First-principles data

According to Tersoff (force field), SiGe7 (P-43m) has an energy of mixing from Ge and Si in the Fd-3m structure of 3.595 meV/atom.